We ran DFT (PBE) on CoMn (space group C2/m) and found that its conventional cell volume (16 atoms) is 182.4 Å³.
We ran r2SCAN meta-GGA on Pb3GeS3Se (space group Pmmm) and found that its conventional cell volume (Z = 1) is 205.7 Å³.
We ran rev-vdW-DF2 on Sn4Sb3AsS2Te8 (space group Cm) and found that its conventional cell volume is 1085 Å³ and its number of atoms in the cell is 36.
When TiSnO4 (space group R-3m) is calculated with CHGNet 0.3.0 (machine-learned potential), the conventional cell volume (hexagonal axes, Z = 3) is 187.2 Å³.
When Pt2PdSe6 (space group P-31m) is calculated with r2SCAN+D3(BJ)-ATM, the conventional cell volume (9 atoms) is 185.6 Å³ and the volume per atom is 20.62 Å³.
When NbGe2 (space group P6222) is calculated with PET-MAD-S 1.6 (machine-learned potential), the conventional cell volume (9 atoms) is 145.2 Å³.
We ran r2SCAN+rVV10 on Cs4PaU3S12 (space group Im-3m) and found that its conventional cell volume is 1146 Å³ and its number of formula units Z is 2.
When Si4GeSn3 (space group R3m) is calculated with PET-OMAD-S (machine-learned potential), the conventional cell volume (hexagonal axes, 24 atoms) is 605.8 Å³ and the volume per atom is 25.24 Å³.
We ran r2SCAN meta-GGA on Ge2SnN4 (space group Pm) and found that its conventional cell volume is 193.4 Å³ and its number of formula units Z is 2.
We ran SevenNet-l3i5 (machine-learned potential) on Cu3HgTe4 (space group P-43m) and found that its conventional cell volume is 198.1 Å³ and its number of formula units Z is 1.
We ran r2SCAN meta-GGA on RhSnTe (space group P2_1/c) and found that its conventional cell volume (12 atoms) is 271.6 Å³ and its volume per atom is 22.63 Å³.
When Li2WO3(TeO3) (space group P2_1/c) is calculated with r2SCAN meta-GGA, the conventional cell volume is 488.4 Å³ and the number of atoms in the cell is 40.
When In2B2As3P (space group Fmm2) is calculated with DFT (PBEsol), the conventional cell volume (32 atoms) is 620.6 Å³.
We ran DFT (PBE) on CdZnTe2 (space group Pmm2) and found that its conventional cell volume is 393.2 Å³, its number of formula units Z is 3 and its volume per atom is 32.77 Å³.
We ran r2SCAN+rVV10 on Zn3TeSe2O4 (space group P21) and found that its conventional cell volume is 1358 Å³ and its number of formula units Z is 8.
We ran DFT-LDA on hafnium nitride (HfN) (space group P6_3mc) and found that its conventional cell volume (Z = 2) is 56.27 Å³.
When ZrAu2AsP (space group P2_1/m) is calculated with r2SCAN+rVV10, the conventional cell volume is 1421 Å³, the number of atoms in the cell is 80 and the volume per atom is 17.76 Å³.
When Hg2S2O7 (space group C2) is calculated with r2SCAN meta-GGA, the conventional cell volume is 450.1 Å³ and the number of formula units Z is 2.
We ran DFT (PBEsol) on MoZnInF6 (space group P312) and found that its conventional cell volume is 151.8 Å³ and its number of formula units Z is 1.
We ran PBE+D3(BJ) on GeSiO4 (space group Cmmm) and found that its conventional cell volume is 105.6 Å³, its number of formula units Z is 2 and its volume per atom is 8.796 Å³.
When Y2Fe3Al (space group P6_3/mmc) is calculated with MACE-MPA-0 (machine-learned potential), the conventional cell volume (12 atoms) is 204.5 Å³.
We ran r2SCAN meta-GGA on ScCoNi2Ga4 (space group R-3m) and found that its conventional cell volume (hexagonal axes) is 339.6 Å³ and its number of atoms in the cell is 24.
We ran MACE-MPA-0 (machine-learned potential) on ScGa2BN4 (space group P3m1) and found that its conventional cell volume (Z = 1) is 86.81 Å³.
We ran r2SCAN meta-GGA on D03 Cu3Al and found that its conventional cell volume is 193.3 Å³, its number of formula units Z is 4 and its volume per atom is 12.08 Å³.
We ran rev-vdW-DF2 on cesium hexafluoroplatinate(IV) (Cs2PtF6) (space group P-3m1) and found that its conventional cell volume is 170.7 Å³ and its number of atoms in the cell is 9.
When Ca4Mg6ZnIn3 (space group P1) is calculated with HSE06 hybrid DFT, the conventional cell volume (Z = 1) is 376.7 Å³.
When BiSbSe2Te (space group R3m) is calculated with SevenNet-0+D3(BJ) (machine-learned potential), the conventional cell volume (hexagonal axes) is 433.5 Å³ and the number of atoms in the cell is 15.
When CoVO4 (space group C2/m) is calculated with r2SCAN meta-GGA, the conventional cell volume (24 atoms) is 252.9 Å³ and the volume per atom is 10.54 Å³.
We ran DFT (PBE) on InGaO3 (space group R3c) and found that its conventional cell volume (hexagonal axes) is 345.5 Å³ and its number of atoms in the cell is 30.
When Sc4MgCdS8 (space group F-43m) is calculated with DFT-LDA, the conventional cell volume is 1170 Å³ and the number of formula units Z is 4.
When KTlZn2F6 (space group Fm-3m) is calculated with r2SCAN meta-GGA, the conventional cell volume is 547.0 Å³, the number of atoms in the cell is 40 and the volume per atom is 13.67 Å³.
We ran r2SCAN meta-GGA on Mn2FePdCo2 (space group P4mm) and found that its conventional cell volume is 76.37 Å³, its number of atoms in the cell is 6 and its volume per atom is 12.73 Å³.